{"formula": "ThCoGe2", "sg": "Cmcm", "case": "(131) surface", "xc": "RPBE", "RPBE molecular adsorption energy of H2 [eV]": -0.10}